Computed values

When the (110) surface of AgNb2PS10 [C2/c] (ending in S over AgS3, P, Ag and S, from the bulk band edges) is calculated with r2SCAN+rVV10, the surface electron affinity χ is 3.99 eV.
When the Cu_Ta defect in amorphous Ta–O (28.6 at.% Ta and 71.4 at.% O) is calculated with hybrid DFT (HSE06) (remark: this method failed its lab check; a learned potential made the glass; the carrier often lies away from the defect), the site-to-site standard deviation of the ε(0/-1) transition level relative to the valence band maximum is 0.45 eV, the site-to-site standard deviation of the ε(0/-2) transition level relative to the valence band maximum is 0.19 eV and the site-to-site standard deviation of the ε(0/-3) transition level relative to the valence band maximum is 0.21 eV.
When ordered Hg0.5Zn0.5Te [P-4m2] is calculated with r2SCAN+rVV10, the F_vib(50 K) is 17 meV per atom, the F_vib(100 K) is 9 meV per atom, the F_vib(200 K) is -23 meV per atom, the F_vib(298 K) is -67 meV per atom, the F_vib(600 K) is -244 meV per atom and the F_vib(1000 K) is -540 meV per atom.
We ran N12-SX on Mg2AlSi2 [Immm] (-1.6% uniaxial deformation along [010]) and found that its calculated energy band gap is 0.00 eV.